Ta3VGa2C2 (space group P3m1) / r2SCAN meta-GGA / tantalum 5d density of states at the Fermi energy per eV per tantalum atom 0.53 / vanadium 3d density of states at the Fermi energy per eV per vanadium atom 1.01 / gallium 4s density of states at the Fermi energy per eV per gallium atom 0.006 / gallium 4p density of states at the Fermi energy per eV per gallium atom 0.12 / carbon 2p density of states at the Fermi energy per eV per carbon atom 0.058
PdNiAu6 (space group I4/mmm), +1% biaxial strain in the (001) plane / r2SCAN meta-GGA / lattice parameter a 4.141 angstrom / c-axis lattice parameter 15.31 angstrom / density 17.04 g/cc / average distance from each atom to its closest neighbor 2.776 angstrom / shortest center-to-vertex distance in the Au coordination polyhedron 2.733 angstrom / longest Au–X distance (X = first-shell neighbor) 2.928 angstrom
NaVSi2O6 (space group C2/c) / DFT (PBEsol) / heat of formation -2.58 eV per atom
Ag3FeV2O8 (space group C2/c) / r2SCAN+U / heat of formation -1.58 eV per atom
monoclinic lanthanum tantalate, antisite La on the Ta sublattice (La_Ta) / HSE06 hybrid DFT (remark: further charges may be stable) / (0/2−) thermodynamic transition level above the valence band edge 1.46 eV / (0/2−) thermodynamic transition level below the conduction band edge 3.57 eV
Y3NiAg (space group C2/m) / r2SCAN meta-GGA / V_zz(Ni) 6.22 ×10²¹ V/m² / Ni quadrupolar asymmetry parameter η_Q 0.34 / Ni quadrupolar coupling magnitude 24.4 MHz / highest Ni NQR frequency 12.4 MHz / V_zz(Ag) 4.54 ×10²¹ V/m² / Ag quadrupolar asymmetry parameter η_Q 0.71
La3Ir2Ga9 (space group Immm) / r2SCAN meta-GGA / density of states at the Fermi level with spin-orbit coupling 0.45 per eV per atom
Sr2CaSnSe4 (space group P2/m), at 300 K / r2SCAN+rVV10 / frequency below which phonons contribute 50% of κ_L in 100 nm grains 64 cm-1 / frequency below which phonons contribute 90% of κ_L in 100 nm grains 130 cm-1
YMo2Si2C (space group P4/mmm) / r2SCAN meta-GGA / optical dielectric constant (real part, 633 nm) 1.0 / ε_2 at 633 nm 24
Sc2SbS (space group R3m) / DFT (PBEsol) / lowest optical phonon frequency at Γ (imaginary shown as negative) 151.2 cm-1 / basal-plane ρ_e-ph at 300 K 62.34 μΩ cm / c-axis ρ_e-ph at 300 K 164.8 μΩ cm / e-ph coupling constant 0.516 / conduction-electron mean free path at 300 K 2.756 nm
CaZnSb2 (space group Pnma) / r2SCAN+rVV10 / ε_2^inter(0.5 eV) 50 / ε_2^inter(0.75 eV) 38 / ε_2^inter(1 eV) 36 / ε_2^inter(1.25 eV) 22 / ε_2^inter(1.5 eV) 11 / ε_2^inter(2 eV) 9.2
Ni2In-type calcium hydride (space group P63/mmc) / r2SCAN meta-GGA / 1s orbital population per H atom (occupied states) 1.6 / occupied H 1s band centre relative to the VBM -3.71 eV
Sr3ZnN (space group Pm-3m) / PBEsol+D3(BJ) / density of electronic states g(E) within roughly 0.2 eV on either side of the Fermi level 0.715 states/eV per atom
molybdenite (molybdenum disulfide) (space group P63/mmc), C–C complex (C_S–C_S) / HSE06 hybrid DFT / binding energy of the complex ((C_S–C_S)^{×} from C_S^{×} + C_S^{×}, isolated defects minus complex) 0.72 eV / binding energy of the complex ((C_S–C_S)′ from C_S′ + C_S^{×}, isolated defects minus complex) 1.00 eV / binding energy of the complex ((C_S–C_S)′′ from C_S′ + C_S′, isolated defects minus complex) 0.77 eV
Sc2CF2 (space group P-3m1), ultrathin sheet, 4 layers / rVV10 / cleavage energy 0.48 J/m^2
Li4BaAg2 (space group P42/mnm) / r2SCAN meta-GGA / barium 5d density of states at the Fermi energy per eV per barium atom 1.26 / silver 4d density of states at the Fermi energy per eV per silver atom 0.031